r2SCAN predicts that GaPt3Ca2Ge4 [P-4m2, tetragonal] has a convex hull distance ΔE_hull of 46 meV per atom, an energy of cohesion of 4.69 eV per atom, a N(EF) of 0.39 per eV per atom, a γ_bare of 9.2 mJ/(mol K²), a ρ of 9.00 g/cm^3 and an energy of formation including the spin-orbit interaction of -0.718 eV per atom. r2SCAN predicts that CdRhHo4 [F-43m, cubic] has a convex hull distance ΔE_hull of 0.0 meV per atom, a N(EF) of 0.80 per eV per atom, a γ_bare of 11.34 mJ/(mol K²) and a ρ of 9.55 g/cm^3. r2SCAN predicts that Zr5Sb [C2/m] has a convex hull distance ΔE_hull of 92 meV per atom, an energy of cohesion of 5.46 eV per atom, a N(EF) of 0.97 per eV per atom, a γ_bare of 13.74 mJ/(mol K²), a ρ of 7.03 g/cm^3 and an energy of formation including the spin-orbit interaction of -0.292 eV per atom. r2SCAN predicts that GaV2C [R3m, rhombohedral] has a convex hull distance ΔE_hull of 15 meV per atom, an energy of cohesion of 5.52 eV per atom, a N(EF) of 0.56 per eV per atom, a γ_bare of 5.28 mJ/(mol K²) and a ρ of 6.49 g/cm^3. Experimentally, GaV2C (P63/mmc) has a density of 6.39 g/cm³ (theoretical density from lattice parameters).